Calculated properties

Task: estimate the r²SCAN result for tetragonal Ga3N4Y in I-42m.
Answer: conventional cell volume 205.8 Å³ and number of formula units Z 2

Task: estimate the r²SCAN result for hexagonal CoIr2Zn in P-6m2.
Answer: conventional cell volume 53.36 Å³ and number of atoms in the cell 4